Calculated properties

HgCdS2 (R3m) by r²SCAN+rVV10 and r²SCAN → maximum longitudinal piezoelectric coefficient e_33* 0.63 C/m2, longitudinal d_max 14.2 pC/N, maximum shear piezoelectric charge constant 25.2 pC/N, hydrostatic charge coefficient d_h (absolute value) 0.2 pC/N, maximum longitudinal piezoelectric voltage coefficient g_33* 96.9 mV m/N, maximum thickness-mode electromechanical coupling coefficient k_t² 3.1 %
Ho2Be2SiO7 (P-421m) by r2SCAN → maximum longitudinal piezoelectric coefficient e_33* 0.57 C/m2, longitudinal d_max 3.1 pC/N, maximum shear piezoelectric charge constant 6.5 pC/N, hydrostatic charge coefficient d_h (absolute value) 0.0 pC/N, maximum longitudinal piezoelectric voltage coefficient g_33* 32.3 mV m/N, maximum thickness-mode electromechanical coupling coefficient k_t² 1.1 %
Li2VO(SO4)2 (I4cm) by r²SCAN+U and HSE06 → maximum longitudinal piezoelectric coefficient e_33* 0.18 C/m2, longitudinal d_max 6.9 pC/N, maximum shear piezoelectric charge constant 17.2 pC/N, hydrostatic charge coefficient d_h (absolute value) 1.0 pC/N, maximum longitudinal piezoelectric voltage coefficient g_33* 146 mV m/N, maximum thickness-mode electromechanical coupling coefficient k_t² 0.8 %
MgCo2F6 (R3) by r²SCAN+U and PBEsol+U → maximum longitudinal piezoelectric coefficient e_33* 0.09 C/m2, longitudinal d_max 1.1 pC/N, maximum shear piezoelectric charge constant 2.9 pC/N, hydrostatic charge coefficient d_h (absolute value) 0.1 pC/N, maximum longitudinal piezoelectric voltage coefficient g_33* 24.9 mV m/N, maximum thickness-mode electromechanical coupling coefficient k_t² 0.2 %